Calculated properties

tetragonal AlGeLi (space group P4/nmm, tetragonal) by PET-OMat-S (machine-learned potential) => formation energy -0.25 eV/atom
orthorhombic InTi₃ (space group Imm2, orthorhombic) by PBEsol => formation energy -0.08 eV/atom
orthorhombic LiO₅V₂ (space group Pmn2₁, orthorhombic) by PBE+U => formation energy -2.41 eV/atom
tetragonal BaFPbPt (space group P4/nmm, tetragonal) by r2SCAN => formation energy -1.82 eV/atom
rhombohedral FeLiNi₂O₆ (space group R-3, rhombohedral) by r²SCAN+U => formation energy -1.18 eV/atom
trigonal LiBF₄ (lithium tetrafluoroborate) (space group P3₁21, trigonal) by r2SCAN => formation energy -3.17 eV/atom [measured: formation enthalpy -1838.4 kJ/mol (298 K)]
trigonal LiLuTe₂ (space group P-3m1, trigonal) by r2SCAN => formation energy -1.44 eV/atom
rhombohedral BO₃Tl (space group R-3c, rhombohedral) by r²SCAN+rVV10 => formation energy -1.75 eV/atom
tetragonal As₂Ni₄Sc (space group P4₂/mnm, tetragonal) by PBE => formation energy -0.58 eV/atom
rhombohedral Bi₂S₃ (bismuth sulfide) (space group R-3m, rhombohedral) by r²SCAN+rVV10 => formation energy -0.42 eV/atom [measured: Bi2S3 (orthorhombic, Pnma): formation enthalpy -143.1 kJ/mol, or -0.2966 eV/atom (298 K)]
orthorhombic AgK₃O₂ (space group Ibam, orthorhombic) by r2SCAN => formation energy -1.05 eV/atom
orthorhombic CdKScTe₃ (space group Cmcm, orthorhombic) by r2SCAN => formation energy -1.14 eV/atom